## Ti-Au-Al compound TiAu₂Al in Fm-3m, no. 225
DFT-LDA results
cell volume (16 atoms): 254.2 Å³

## Zr₃Ge₃Si₆N₁₆ in P1, no. 1
r²SCAN results
cell volume (28 atoms): 346.7 Å³

## Y3AuZn2 in P4/mmm
r²SCAN results
volume of the unit cell: 136.4 Å³
number of formula units Z: 1

## PtAu2Fe4 in Cmmm
GGA-PBEsol results
volume of the conventional unit cell (14 atoms): 194.6 Å³
volume per atom: 13.90 Å³

## lithium iron telluride LiFe₃Te₄ in P-43m, no. 215
r²SCAN results
unit-cell volume (Z = 1): 229.0 Å³
volume per atom: 28.63 Å³

## Ni-Cu-Ru compound NiCu₂Ru₆ in Immm, no. 71
PET-OMat-S (machine-learned potential) results
unit-cell volume (18 atoms): 235.6 Å³
volume per atom: 13.09 Å³

## Ba2AgCuSb2 in P-6m2
mBEEF results
unit cell volume (Z = 1): 183.8 Å³
volume per atom: 30.63 Å³

## Pt4Bi7Sb in R3
GGA-PBEsol results
volume of the unit cell (hexagonal axes): 895.9 Å³
number of formula units Z: 3

## potassium barium iridium oxide KBa₂IrO₆ in P2₁/c, no. 14
r²SCAN+rVV10 results
cell volume V (Z = 2): 319.4 Å³
volume per atom: 15.97 Å³

## Sn₂Hf₄SiGeO₁₆ in P-4m2, no. 115
GGA-PBEsol results
unit cell volume: 291.4 Å³
number of formula units Z: 1
volume per atom: 12.14 Å³

## titanium ruthenium oxide Ti₂RuO in P4/mmm, no. 123
r²SCAN results
unit cell volume: 53.64 Å³
number of formula units Z: 1

## neodymium cadmium sulfide Nd₄Cd₁₅S₂₁ in P31m, no. 157
r²SCAN results
unit cell volume (40 atoms): 1051 Å³

## chalcopyrite CdGeAs₂
revTPSS results
volume of the unit cell: 405.1 Å³
number of atoms in the cell: 16

## barium palladium bismuth phosphide Ba₂Pd₆BiP in Pmmn, no. 59
r²SCAN results
volume of the unit cell (20 atoms): 451.6 Å³

## SiSn in F-43m
GFN1-xTB (tight binding) results
unit-cell volume: 219.8 Å³
number of formula units Z: 4

## monoclinic KClO₃
PET-OMat (a learned potential that was trained on PBE), at its own relaxed structure and not DFT's results
unit-cell volume: 187.7 Å³
number of formula units Z: 2